Calculated properties

We ran r2SCAN+rVV10 on BiTlSe3 (space group R3m) and found that its unit cell volume (hexagonal axes, Z = 3) is 417.6 Å³.